Simulation summary

Crystal & Space group & Functional & D(E$_{F}$) with spin-orbit interaction [per eV per atom] \\
\hline
CoTeS & P3m1 & r2SCAN+rVV10 & 0.47 \\